First-principles data

Task: estimate the the study of a defect (r2SCAN, against HSE06's band edges) result for a substitutional Ni impurity at the Zr site (Ni_Zr) in ZrO2 in Pca21, No. 29.
Answer: formation energy of the defect with the Fermi level at mid-gap, under growth conditions that favour it 0.68 eV

Q: What does the study of a defect (r2SCAN, against HSE06's band edges) give for a Cd interstitial defect (Cd_i) in RuAsP in P21/c, No. 14?
A: The formation energy of the defect with the Fermi level at mid-gap, under growth conditions that favour it is 5.15 eV and the interstitial formation energy at mid-gap (elemental reference) is 5.15 eV.

Q: What does the study of a defect (r2SCAN, against HSE06's band edges) give for a H interstitial defect (H_i) in RuSe2 in Pnnm, No. 58?
A: The formation energy of the defect with the Fermi level at mid-gap, under growth conditions that favour it is 1.79 eV.